Calculations on iron pyroborate (space group P-1) with r²SCAN+U (remark: in its own antiferromagnetic order) yield a net magnetic moment of 0.00 μB per formula unit.